Calculated properties

When Fe3Co3C (space group Pbcm) is calculated with r2SCAN meta-GGA, the total spin moment per formula unit is 12.1 μB.
We ran r2SCAN+rVV10 on Li2NiC (space group P6/mmm) and found that its total spin moment per formula unit is 0.00 μB.
We ran r2SCAN+rVV10 on Hg3Te2S (space group No. 44) and found that its total spin moment per formula unit is 0.00 μB.
When K2PtP4 (potassium platinum phosphide) (space group No. 12) is calculated with r2SCAN meta-GGA, the total spin moment per formula unit is 0.00 μB.